We ran DFT (PBEsol) on In2Al10AsP7Sb4 (#8) and found that its cell volume V (48 atoms) is 1163 Å³.
When BaBi2Al4O12 (#87) is calculated with DFT (r2SCAN), the cell volume V (Z = 4) is 905.2 Å³.
When CuVP2S6 (#1) is calculated with r2SCAN+rVV10, the cell volume V (10 atoms) is 199.2 Å³.
When Ba2La2NiAs4 (#11) is calculated with DFT (r2SCAN), the cell volume V is 2154 Å³, the number of atoms in the cell is 72 and the volume per atom is 29.91 Å³.
We ran MACE-MPA-0 (machine-learned potential) on Mg2SSe (#123) and found that its cell volume V is 77.26 Å³ and its number of formula units Z is 1.
We ran DFT (PBE) on scandium aluminate (ScAlO3) (#167) and found that its cell volume V (hexagonal axes, Z = 6) is 290.9 Å³.
We ran MACE-MPA-0+D3(BJ) (machine-learned potential) on ScGaAl2O6 (#146) and found that its cell volume V (hexagonal axes) is 288.7 Å³ and its number of atoms in the cell is 30.
We ran MACE-MPA-0 (machine-learned potential) on Ca3BN3 (#123) and found that its cell volume V is 104.0 Å³ and its number of formula units Z is 1.
We ran DFT (PBEsol) on Zn2CdSe3 (#24) and found that its cell volume V (24 atoms) is 518.9 Å³ and its volume per atom is 21.62 Å³.
When CrFe2AuN (#123) is calculated with PET-OMat-S (machine-learned potential), the cell volume V (Z = 1) is 58.37 Å³.
We ran rev-vdW-DF2 on HfPt3Se4Te4 (P3m1) and found that its cell volume V (12 atoms) is 291.8 Å³ and its volume per atom is 24.32 Å³.
We ran hybrid DFT (HSE06) on Cs2NaP (#194) (remark: doubtful: it relaxed to a cell whose proportions differ from the given one's by over 8%) and found that its cell volume V is 346.3 Å³ and its number of formula units Z is 2.
We ran DFT (r2SCAN) on Zn4AsS2Br (#82) and found that its cell volume V is 351.0 Å³ and its number of atoms in the cell is 16.
When Ti5As3 (#193) is calculated with SevenNet-0 (machine-learned potential), the cell volume V (16 atoms) is 256.3 Å³.
When La2ScIn9 (P-3m1) is calculated with DFT (PBEsol), the cell volume V (12 atoms) is 297.1 Å³.
We ran SevenNet-l3i5 (machine-learned potential) on NbMoInC (P-3m1) and found that its cell volume V (Z = 2) is 124.9 Å³.
When Pt2Co4NiAl7 (#6) is calculated with DFT (PBEsol), the cell volume V (14 atoms) is 171.5 Å³.
We ran DFT (r2SCAN) on Y6Bi3TeSe2 (C2/m) and found that its cell volume V is 685.8 Å³ and its number of formula units Z is 2.
When Pr3GaO6 (#36) is calculated with DFT (r2SCAN), the cell volume V (Z = 4) is 614.8 Å³.
When Ga5AlP6 (#8) is calculated with SevenNet-l3i5 (machine-learned potential), the cell volume V (Z = 2) is 501.2 Å³ and the volume per atom is 20.88 Å³.
When Mg2CdSe2Te (#36) is calculated with optB86b-vdW, the cell volume V is 703.9 Å³, the number of atoms in the cell is 24 and the volume per atom is 29.33 Å³.
When orthorhombic germanium monosulfide is calculated with DFT (LDA), the cell volume V (8 atoms) is 150.9 Å³ and the volume per atom is 18.86 Å³.
We ran r2SCAN+D3(BJ) on MgYScPd3 (#139) and found that its cell volume V is 433.9 Å³, its number of formula units Z is 4 and its volume per atom is 18.08 Å³.
We ran DFT (r2SCAN) on Sn2Ge4Se2TeS3 (#8) (remark: doubtful: it relaxed to a cell whose proportions differ from the given one's by over 8%) and found that its cell volume V is 597.7 Å³, its number of formula units Z is 2 and its volume per atom is 24.91 Å³.
When UNi5Al2 (I4/mmm) is calculated with DFT (LDA), the cell volume V is 197.0 Å³, the number of atoms in the cell is 16 and the volume per atom is 12.31 Å³.
When KSrSb2O6 (#123) is calculated with DFT (r2SCAN), the cell volume V is 135.2 Å³, the number of formula units Z is 1 and the volume per atom is 13.52 Å³.
We ran DFT (r2SCAN) on Tl2BiSbS4 (#8) and found that its cell volume V is 874.6 Å³ and its number of formula units Z is 4.
We ran DFT (r2SCAN) on CaPu(PO4)2 (#12) and found that its cell volume V is 323.0 Å³ and its number of atoms in the cell is 24.
We ran DFT (r2SCAN) on BiAuO3 (Pnma) and found that its cell volume V is 293.8 Å³ and its number of atoms in the cell is 20.
When PbInSnTe3 (#156) is calculated with r2SCAN+rVV10, the cell volume V is 190.1 Å³ and the number of atoms in the cell is 6.
When Cs2MnCrS4 (#44) is calculated with DFT (r2SCAN), the cell volume V is 494.1 Å³, the number of formula units Z is 2 and the volume per atom is 30.88 Å³.
When one-dimensional long-period superstructure PdCu3 (#123) is calculated with r2SCAN-L, the cell volume V is 354.2 Å³ and the number of formula units Z is 7.